Calculated properties

1. Au₂Th in P6/mmm: DFT (PBE) cell volume V (3 atoms) 68.94 Å³
2. Fe₅Mn₂Ni in Imm2: MEAM (force field) cell volume V 189.5 Å³, number of formula units Z 2
3. La3Ni2Au2 in P-1: DFT (PBEsol) cell volume V 160.9 Å³, number of formula units Z 1, volume per atom 22.99 Å³
4. ordered In₀.₈Ga₀.₂N in C2/m: PET-OMat-S (machine-learned potential) cell volume V 248.8 Å³, number of atoms in the cell 20
5. AlIn₂N₂Sb in P3̄m1: optB88-vdW cell volume V 98.83 Å³, number of atoms in the cell 6
6. Mo₅Ta₂Ti in Fmmm: r2SCAN meta-GGA cell volume V 515.9 Å³, number of atoms in the cell 32, volume per atom 16.12 Å³
7. CrRuTa₂ in P4/mmm: HSE06 hybrid DFT cell volume V (4 atoms) 60.16 Å³
8. InZr in Cmcm: r2SCAN meta-GGA cell volume V 181.2 Å³, number of formula units Z 4, volume per atom 22.65 Å³
9. Ag₃Al₂Ga₆InLa₃ in F222: optPBE-vdW cell volume V 1291 Å³, number of formula units Z 4
10. SiSn in P6₃/mmc: PET-OMAD-S (machine-learned potential) cell volume V 88.57 Å³, number of formula units Z 2
11. tetragonal BTO: r2SCAN+rVV10 cell volume V (5 atoms) 64.00 Å³
12. CoNiPdPt in Pmmm: DFT (PBE) cell volume V (Z = 1) 53.58 Å³
13. KLaSnTiO6 in F-43m: DFT (PBEsol) cell volume V (Z = 4) 500.2 Å³, volume per atom 12.51 Å³
14. HfSSe in P3̄m1: PBE+D3(BJ) (remark: doubtful) cell volume V 137.6 Å³, number of formula units Z 2
15. CdN₂Si in P6̄m2: PBE+D3(BJ) (remark: doubtful) cell volume V 56.71 Å³, number of formula units Z 1
16. δ-tantalum mononitride in Fm3̄m: DFT-LDA cell volume V 82.21 Å³, number of atoms in the cell 8
17. CH₄N₂Se in P4̄2₁m: MACE-MPA-0+D3(BJ) (machine-learned potential) cell volume V (Z = 2) 213.5 Å³, volume per atom 13.35 Å³
18. Ga2InN3 in P3m1: vdW-DF-cx cell volume V (6 atoms) 78.58 Å³
19. calcium tantalum oxynitride (CaTaO₂N) in Cmc2₁: r2SCAN meta-GGA cell volume V (Z = 4) 239.8 Å³, volume per atom 11.99 Å³
20. Al₂InN₈Sc₄Y in Pm: DFT (PBE) cell volume V (Z = 1) 183.2 Å³, volume per atom 11.45 Å³
21. CuGeSr in P6₃/mmc: DFT-LDA cell volume V 131.9 Å³, number of atoms in the cell 6
22. FeGa₂Mn₂Ni₂Ru in P4̄m2: HISS (remark: doubtful) cell volume V (8 atoms) 105.1 Å³
23. magnesium antimonide (Mg₃Sb₂) in P3̄m1: DFT (PBEsol) cell volume V 129.1 Å³, number of formula units Z 1
24. hexagonal tungsten carbide in P6̄m2: PET-OMAD-S (machine-learned potential) cell volume V 20.63 Å³, number of atoms in the cell 2
25. InN₂Tl in Cm: PET-OMAD-S (machine-learned potential) cell volume V 263.0 Å³, number of formula units Z 4
26. NiCu2 in I4/mmm: EAM (force field) cell volume V (Z = 2) 69.21 Å³
27. BeNi₃Ti₂ in P6₃/mmc: r2SCAN meta-GGA cell volume V (12 atoms) 141.7 Å³, volume per atom 11.81 Å³
28. KSe₂V in R3m: DFT (PBE) cell volume V (hexagonal axes) 294.2 Å³, number of atoms in the cell 12
29. simple cubic arsenic: PBE+D3(BJ) cell volume V (1 atom) 19.68 Å³, volume per atom 19.68 Å³
30. beryllium (Be) in P6₃/mmc: DFT (PBE) cell volume V (2 atoms) 15.84 Å³
31. CsLuZn3Te5 in R3m: r2SCAN meta-GGA cell volume V (hexagonal axes, Z = 3) 974.4 Å³
32. HfInRu₂ in P4/mmm: r2SCAN meta-GGA cell volume V 66.52 Å³, number of atoms in the cell 4